Within PET-MAD-S 1.6 (machine-learned potential), Al1 Bi1 O3 (R3m) is found to have a cell volume (hexagonal axes, Z = 3) of 167.4 Å³ and a volume per atom of 11.16 Å³.

Within DFT (PBEsol), ordered In₀.₇₅Al₀.₂₅B₂ (P6/mmm) is found to have a cell volume (12 atoms) of 132.4 Å³ and a volume per atom of 11.04 Å³.

Li1 O4 Ru2 (Pnma) was studied in DFT (r2SCAN), where its cell volume (Z = 4) equals 283.1 Å³.

Fe1 Ni1 P2 Pd2 (P4̄m2) was studied in PET-OMat-S (machine-learned potential), where its cell volume equals 76.69 Å³, its number of formula units Z equals 1 and its volume per atom equals 12.78 Å³.

Br3 Cl1 Hg1 K2 (Cm) was studied in PET-OMat-S+D3(BJ) (machine-learned potential), where its cell volume equals 453.6 Å³ and its number of atoms in the cell equals 14.

Ag1 F6 P1 (Fm3̄m) was studied in DFT (PBEsol), where its cell volume equals 534.2 Å³ and its number of atoms in the cell equals 32.

Within HSE06+D3(BJ), As1 Cl1 S1 (P2₁/m) is found to have a cell volume of 135.5 Å³ and a number of formula units Z of 2.

Within DFT (PBEsol), Hg1 Pb3 S4 (P1) is found to have a cell volume (Z = 2) of 403.4 Å³ and a volume per atom of 25.21 Å³.

ordered GaSc₁.₅Al₀.₅BN₄ (C2) was studied in MACE-MPA-0 (machine-learned potential) (remark: doubtful: it relaxed to a cell whose proportions differ from the given one's by over 8%), where its cell volume equals 342.4 Å³ and its number of atoms in the cell equals 32.

Within PBE+D3(BJ), CsCl-type CsI (Pm3̄m) is found to have a cell volume of 95.16 Å³ and a number of atoms in the cell of 2.

Within r2SCAN+rVV10, As1 Cd1 Rb1 (P6̄m2) is found to have a cell volume of 95.25 Å³, a number of formula units Z of 1 and a volume per atom of 31.75 Å³.

rocksalt ZrB was studied in DFT (PBE), where its cell volume equals 118.0 Å³ and its number of atoms in the cell equals 8.